Simulation summary

## TaTiAl₆ in Cmmm
DFT-r2SCAN results
density of states within about 0.4 eV of the Fermi energy: 0.293 states/eV per atom

## BaTaO₃ in Pm3̄m, neutral vacant Ta site (Vac_Ta), 35-atom host supercell
DFT-PBEsol results
remark: doubtful: the average over energy may be far from the value at the Fermi level itself, and can even change the other way
density of states within about 0.4 eV of the Fermi energy: 0.172 states/eV per atom

## ScNi in Pm-3m
DFT-PBEsol results
density of states within about 0.4 eV of the Fermi energy: 0.689 states/eV per atom
arithmetic mean of the Voigt and Reuss shear moduli: 50.76 GPa
Young's modulus (Voigt–Reuss–Hill average): 133.4 GPa
stiffness matrix element C11: 184.4 GPa
stiffness matrix element C12: 87.00 GPa
stiffness matrix element C44: 52.20 GPa

## B2 LuAu in Pm3̄m, Zr incorporated on the Lu sublattice (Zr_Lu), with 25% zirconium
DFT-r2SCAN results
density of states within about 0.4 eV of the Fermi energy: 0.609 states/eV per atom

## NaPb₅ in P4̄2₁m
LDA (VWN) results
density of states within about 0.4 eV of the Fermi energy: 0.422 states/eV per atom

## HfTaZr2Nb2N6 in P3m1, 2 + 2 superlattice
DFT-r2SCAN results
density of states within about 0.4 eV of the Fermi energy: 0.363 states/eV per atom

## YRu₂Si₂ in Fmmm
DFT-PBEsol results
density of states within about 0.4 eV of the Fermi energy: 0.504 states/eV per atom
arithmetic mean of the Voigt and Reuss shear moduli: 83.11 GPa
Young's modulus (Voigt–Reuss–Hill average): 213.4 GPa
largest normal-mode wavenumber at the simulation cell's Brillouin-zone center: 403.2 cm-1
polycrystalline Poisson's ratio ν (Hill average): 0.284
polycrystalline longitudinal elastic wave velocity v_l: 6.228 km s⁻¹

## TaWS4 in P-6m2, As substituting for S (next to 3 Ta), 1 in 16
optB86b-vdW results
density of states within about 0.4 eV of the Fermi energy: 0.368 states/eV per atom

## LiCdGa2 in P2/m, neutral Ga-on-Cd antisite (site 2 of 2), 24-atom cell
DFT-PBEsol results
density of states within about 0.4 eV of the Fermi energy: 0.346 states/eV per atom

## Ga₄SbN₃ in P4̄3m
DFT-PBE results
remark: doubtful
density of states within about 0.4 eV of the Fermi energy: 0.223 states/eV per atom

## ZrTa₃C₄ in P2₁/m
DFT-PBE results
density of states within about 0.4 eV of the Fermi energy: 0.297 states/eV per atom

## La₃PbTe₄ in Pm3̄m
DFT (LDA) results
density of states within about 0.4 eV of the Fermi energy: 0.586 states/eV per atom

## NbV₂B₆ in R3̄m
WC results
density of states within about 0.4 eV of the Fermi energy: 0.435 states/eV per atom

## Si4GeC3 in Pm
DFT-PBE results
density of states within about 0.4 eV of the Fermi energy: 0.131 states/eV per atom
energy relative to the composition-weighted average of SiGe and SiC in their Ama2 forms: -219.5 meV atom⁻¹

## Pd in Fm-3m
DFT-PBE results
remark: doubtful
density of states within about 0.4 eV of the Fermi energy: 1.674 states/eV per atom

## TiMoN₂ in P6̄m2, Sn incorporated on the Ti sublattice (Sn_Ti), sublattice concentration 1/9
DFT-PBEsol results
density of states within about 0.4 eV of the Fermi energy: 0.440 states/eV per atom